Simulation summary

crystal, space group, functional, remark, result
Ti-Cu-Al compound Ti₄CuAl₃, No. 123, r2SCAN, -, crystallographic density D_x 4.493 g/cm^3; mean distance to the closest neighbouring atom 2.761 Å; lattice constant a 2.805 Å; unit-cell edge length c 15.78 Å; mean Ti-site bond distance (CN = 8) 2.783 Å
Ir₄Ga₃As₃S₆, No. 146, r2SCAN, -, crystallographic density D_x 7.96 g/cm^3; energy of cohesion 4.49 eV/atom
barium lanthanum hafnium oxide (BaLa₂HfO₆), No. 146, PBEsol, -, crystallographic density D_x 6.932 g/cm^3; mean distance to the closest neighbouring atom 2.203 Å; lattice constant a 6.063 Å; unit-cell edge length c 15.56 Å; mean Ba-site bond distance (CN = 6) 2.695 Å
Mg-Pd-Cu compound Mg₄Pd₅Cu, No. 123, r2SCAN, elastically unstable, crystallographic density D_x 7.61 g/cm^3
Fe-Mn-Al compound Fe₂MnAl, No. 107, r2SCAN, elastically unstable, crystallographic density D_x 6.35 g/cm^3
Mg₃HgS₂Te₂, No. 8, PBEsol, -, crystallographic density D_x 4.401 g/cm^3; mean distance to the closest neighbouring atom 2.570 Å; lattice constant a 7.438 Å; cell parameter along the b axis 4.295 Å; unit-cell edge length c 14.22 Å; cell angle beta (conventional cell) 100.0 °
a-Te₆₇Si₃₃, -, r²SCAN+rVV10, a learned potential made the glass, dens. 4.340 g/cm^3; Young's modulus 16.5 GPa; average coordination number 2.67; average bond length d_avg 2.542 Å; E_form 0.0188 eV/atom
Au-Sn-Bi compound AuSnBi, No. 216, r²SCAN+rVV10, -, crystallographic density D_x 10.86 g/cm^3; mean distance to the closest neighbouring atom 2.965 Å; lattice constant a 6.846 Å; minimum distance from Au to any other atom 2.965 Å
Mo-Co compound MoCo₂, No. 63, r2SCAN, -, crystallographic density D_x 9.65 g/cm^3
C15 Co₂Yb, -, r2SCAN, elastically unstable, crystallographic density D_x 10.8 g/cm^3
RbCaH3, Pm-3m, r2SCAN, -, crystallographic density D_x 2.32 g/cm^3; E_compound − E_competing phases 9 meV per atom; energy of cohesion 2.46 eV/atom
a-In₀.₆Ga₀.₄O₁.₅, -, r²SCAN+rVV10, a learned potential made the glass, dens. 6.334 g/cm^3; Young's modulus 115.784 GPa; mean coordination of the cations 5.258; average bond length d_avg 2.065 Å; E_form -1.872 eV/atom
TiCs₄SiAs₄, No. 23, r2SCAN, -, crystallographic density D_x 4.13 g/cm^3; E_compound − E_competing phases 2 meV per atom; energy of cohesion 3.08 eV/atom
scandium molybdenum nitride (ScMoN₂), No. 194, r2SCAN, -, crystallographic density D_x 6.71 g/cm^3; E_compound − E_competing phases 131 meV per atom; energy of cohesion 6.04 eV/atom; total DOS at the Fermi energy 0.76 per eV per atom
Tl₂Sb₂O₉P₂, No. 1, r2SCAN, -, crystallographic density D_x 5.06 g/cm^3; energy of cohesion 4.57 eV/atom
calcium rhenium nitride (Ca₄ReN₄), No. 2, r2SCAN, -, crystallographic density D_x 4.85 g/cm^3; E_compound − E_competing phases 76 meV per atom; energy of cohesion 4.82 eV/atom